{"formula": "FrVMo2O8", "sg": "P-3m1, no. 164", "xc": "r²SCAN+U", "shortest Mo–O distance [Å]": 1.72, "shortest V–O distance [Å]": 1.99, "shortest Fr–O distance [Å]": 3.38}
{"formula": "K5Ti3F14", "sg": "P4/mnc", "xc": "r²SCAN+U", "shortest Ti–F distance [Å]": 1.93, "shortest K–F distance [Å]": 2.57}
{"formula": "Y8RuCu2", "sg": "C2/m, no. 12", "xc": "r²SCAN", "shortest Y–Cu distance [Å]": 2.73, "shortest Y–Ru distance [Å]": 2.87}
{"formula": "LaPt3S4", "sg": "Pm-3n, no. 223", "xc": "r²SCAN", "shortest Pt–S distance [Å]": 2.38, "shortest La–S distance [Å]": 2.92}
{"formula": "C8H16Br2S2Se", "sg": "C2/c, no. 15", "xc": "r²SCAN+rVV10", "shortest C–H distance [Å]": 1.09, "shortest C–S distance [Å]": 1.83, "shortest Se–S distance [Å]": 2.57, "shortest Se–Br distance [Å]": 2.58}
{"formula": "NiPdTe4", "sg": "P2/m, no. 10", "xc": "r²SCAN+rVV10", "shortest Ni–Te distance [Å]": 2.58, "shortest Pd–Te distance [Å]": 2.70}
{"formula": "La2Pt3ZnGa4", "sg": "P-4m2, no. 115", "xc": "r²SCAN", "shortest Pt–Ga distance [Å]": 2.50, "shortest Zn–Ga distance [Å]": 2.56, "shortest La–Pt distance [Å]": 3.30}
{"formula": "LuOF", "sg": "P2_1/c, no. 14", "xc": "r²SCAN", "shortest Lu–O distance [Å]": 2.18, "shortest Lu–F distance [Å]": 2.24}
{"formula": "RbFe2AuBr8", "sg": "P-1, no. 2", "xc": "r²SCAN+U+rVV10", "shortest Fe–Br distance [Å]": 2.32, "shortest Au–Br distance [Å]": 2.44, "shortest Rb–Br distance [Å]": 3.64}
{"formula": "Pd12Au3Bi", "sg": "P4/mmm, no. 123", "xc": "r²SCAN", "shortest Pd–Au distance [Å]": 2.79, "first-neighbor distance r(Pd–Pd) [Å]": 2.79, "shortest Pd–Bi distance [Å]": 2.84}
{"formula": "NaPtPaS3", "sg": "Cmcm, no. 63", "xc": "r²SCAN", "shortest Pt–S distance [Å]": 2.40, "shortest Pa–S distance [Å]": 2.72, "shortest Na–S distance [Å]": 3.00}
{"formula": "Ba2AgGa4Ge3", "sg": "P-4m2", "xc": "r²SCAN", "shortest Ga–Ge distance [Å]": 2.62, "shortest Ag–Ga distance [Å]": 2.69, "shortest Ba–Ga distance [Å]": 3.51}
{"formula": "TlCa2PuCl8", "sg": "P2/m", "xc": "r²SCAN+rVV10", "shortest Ca–Cl distance [Å]": 2.70, "shortest Pu–Cl distance [Å]": 2.70, "shortest Tl–Cl distance [Å]": 3.04}
{"formula": "Y3PTe2", "sg": "P-3m1, no. 164", "xc": "r²SCAN+rVV10", "shortest Y–P distance [Å]": 2.80, "shortest Y–Te distance [Å]": 3.05}
{"formula": "WRh3Ir2", "sg": "Pmmn", "xc": "r²SCAN", "shortest Rh–Ir distance [Å]": 2.68, "shortest W–Rh distance [Å]": 2.68}
{"formula": "VNi12Ga3", "sg": "P4/mmm", "xc": "r²SCAN", "first-neighbor distance r(Ni–Ni) [Å]": 2.46, "shortest V–Ni distance [Å]": 2.46, "shortest Ni–Ga distance [Å]": 2.49}
{"formula": "SrBiSb", "sg": "Cmcm, no. 63", "xc": "r²SCAN+rVV10", "first-neighbor distance r(Sb–Sb) [Å]": 2.98, "first-neighbor distance r(Bi–Bi) [Å]": 3.30, "shortest Sr–Sb distance [Å]": 3.39}
{"formula": "LaRhAl5", "sg": "P4/mmm, no. 123", "xc": "r²SCAN", "shortest Rh–Al distance [Å]": 2.55, "shortest La–Al distance [Å]": 3.08}
{"formula": "antifluorite Be2B", "xc": "r²SCAN", "shortest Be–B distance [Å]": 1.98}
{"formula": "LiTlNpI6", "sg": "P-31c, no. 163", "xc": "r²SCAN+U", "shortest Np–I distance [Å]": 3.01, "shortest Li–I distance [Å]": 3.03, "shortest Tl–I distance [Å]": 3.48}
{"formula": "BaSrZn2F8", "sg": "I-4, no. 82", "xc": "r²SCAN", "shortest Zn–F distance [Å]": 1.91, "shortest Sr–F distance [Å]": 2.50, "shortest Ba–F distance [Å]": 2.63}
{"formula": "Au4SnSb2", "sg": "C2/c", "xc": "r²SCAN", "shortest Au–Sb distance [Å]": 2.75, "shortest Au–Sn distance [Å]": 2.82}
{"formula": "NaCuHfSe3", "sg": "Pnma, no. 62", "xc": "r²SCAN", "shortest Cu–Se distance [Å]": 2.42, "shortest Hf–Se distance [Å]": 2.60, "shortest Na–Se distance [Å]": 3.01}
{"formula": "PbICl", "sg": "Pnma, no. 62", "xc": "r²SCAN+rVV10", "shortest Pb–Cl distance [Å]": 2.90, "shortest Pb–I distance [Å]": 3.36}
{"formula": "C12H6MnN2O4", "sg": "C2/c", "xc": "r²SCAN+rVV10", "shortest C–H distance [Å]": 1.08, "shortest C–O distance [Å]": 1.25, "shortest C–N distance [Å]": 1.34, "first-neighbor distance r(C–C) [Å]": 1.39, "shortest Mn–O distance [Å]": 2.12}
{"formula": "NbBrCl3", "sg": "C2/m, no. 12", "xc": "r²SCAN+rVV10", "shortest Nb–Cl distance [Å]": 2.31, "shortest Nb–Br distance [Å]": 2.56}
{"formula": "Mg2HgZn2Se5", "sg": "I-4m2, no. 119", "xc": "r²SCAN+rVV10", "shortest Zn–Se distance [Å]": 2.46, "shortest Mg–Se distance [Å]": 2.56, "shortest Hg–Se distance [Å]": 2.65}
{"formula": "Zr3GeC", "sg": "Cmcm, no. 63", "xc": "r²SCAN", "shortest Zr–C distance [Å]": 2.30, "shortest Zr–Ge distance [Å]": 2.79}
{"formula": "Zr3Rh2Cu", "sg": "Cmmm, no. 65", "xc": "r²SCAN", "shortest Zr–Cu distance [Å]": 2.82, "shortest Zr–Rh distance [Å]": 2.82}
{"formula": "Rb2KBi", "sg": "P6_3/mmc, no. 194", "xc": "r²SCAN+rVV10", "shortest K–Bi distance [Å]": 3.59, "first-neighbor distance r(Rb–Rb) [Å]": 3.79}
{"formula": "Pt2AgGe4", "sg": "C2/m, no. 12", "xc": "r²SCAN", "shortest Pt–Ge distance [Å]": 2.52, "shortest Pt–Ag distance [Å]": 2.73}
{"formula": "W4PCl11", "sg": "P1, no. 1", "xc": "r²SCAN+U+rVV10", "shortest P–Cl distance [Å]": 2.04, "shortest W–Cl distance [Å]": 2.45}